* Cs3SbO4 (space group Pnma): r2SCAN+rVV10 net magnetic moment 0.00 μB/formula unit
* TaCrN2 (space group P-6m2): DFT (PBEsol) (remark: another spin order may be lower) magnetic moment 0.70 μB per formula unit
* PdNi2 (space group P63/mmc): TPSS (remark: another spin order may be lower) net moment per formula unit 1.79 μB
* Co2GaAl (space group P4/mmm): r2SCAN meta-GGA total magnetic moment per formula unit 0.00 μB
* ZrMoNi2Ge4 (space group P4mm): HSE06 hybrid DFT (remark: another spin order may be lower) total spin moment 1.38 μB/formula unit
* Rh2VSn (space group I4/mmm): revPBE+D3 net magnetic moment 1.21 μB per formula unit
* PtGeS (space group P213): r2SCAN+rVV10 magnetic moment per formula unit 0.00 μB
* D024 ZrPd3 (space group P63/mmc): DFT (PBE) net magnetic moment 0.00 μB per formula unit
* Ho3AlS6 (space group Cmc21): r2SCAN+rVV10 (remark: 4f moments left out) total magnetic moment per formula unit 0.00 μB
* InSb3(PO4)6 (space group Pc): HSE06 hybrid DFT net moment per formula unit 0.00 μB
* manganese selenide (space group Cm): r2SCAN+rVV10 total spin moment 0.00 μB per formula unit
* AgBSe2 (space group I-42d): r2SCAN meta-GGA total spin moment 0.00 μB/formula unit
* GdPt3Ge (space group P4mm): HISS (remark: other calculations of this phase find no net moment) total magnetic moment per formula unit 7.22 μB
* Cs2CuSb (space group Cmme): HSEsol magnetic moment per formula unit 0.00 μB
* Sr3Fe2O5Br2 (space group I4/mmm): r2SCAN meta-GGA net magnetic moment 0.00 μB per formula unit
* Cs4PaO5 (space group I4): r2SCAN meta-GGA (remark: the magnetic order is undecided) total spin moment 1.0 μB/formula unit
* vanadium(III) chloride (space group Fddd): DFT (PBE) net moment per formula unit 2.0 μB
* κ-Hf9W4B: DFT (PBEsol) magnetic moment 0.00 μB/formula unit
* TiVCo2P2 (space group P-4m2): MS0 (remark: another spin order may be lower) total magnetic moment 1.00 μB/formula unit
* fluorite terbium dioxide (space group Fm-3m): LAK magnetic moment per formula unit 6.97 μB
* BaMoF6 (space group R-3m): r2SCAN meta-GGA (remark: another spin order may be lower) total magnetic moment 2.0 μB per formula unit
* KCa2CuO2Cl3 (space group Pmma): r2SCAN meta-GGA net moment m per formula unit 0.00 μB
* Mn5FeSn2 (space group Amm2): DFT (PBEsol) (remark: another spin order may be lower) net moment per formula unit 9.78 μB
* CuSnF6 (space group P-1): r2SCAN meta-GGA (remark: other calculations of this phase find no net moment) magnetic moment per formula unit 1.00 μB
* Mn2Al3Ga3 (space group C222): DFT-LDA (remark: another spin order may be lower) magnetic moment 3.78 μB per formula unit
* CsSnBr3 (space group R-3c): r2SCAN+rVV10 magnetic moment 0.00 μB/formula unit
* Sr2PtAs (space group Fm-3m): r2SCAN meta-GGA net magnetic moment 0.00 μB per formula unit
* Co3(C2O4)(SeO3)2 (space group C2/m): r2SCAN+U total spin moment 0.00 μB/formula unit
* MgTiH4 (space group P4/mmm): r2SCAN meta-GGA total spin moment 0.00 μB/formula unit
* B2SO6 (space group C2): r2SCAN+rVV10 net magnetic moment 0.00 μB per formula unit
* CaZrO (space group P-3m1): r2SCAN meta-GGA (remark: the magnetic order is undecided) magnetic moment 0.19 μB per formula unit
* Co3Ni (space group P-6m2): DFT (PBEsol) total magnetic moment 5.56 μB per formula unit